At the r²SCAN level, Li3MgNpO6 [C2, No. 5] shows a cohesive energy of 5.08 eV/atom.
According to r²SCAN, ZrTi2 [P6/mmm, No. 191] has a cohesive energy of 4.98 eV/atom.
According to r²SCAN, Rb2AgNbS4 [Fddd] has a cohesive energy of 4.03 eV/atom.